Simulation summary

Q: What does r²SCAN give for VRu3 [Pm-3m, cubic]?
A: The unit cell volume (4 atoms) is 53.80 Å³ and the volume per atom is 13.45 Å³.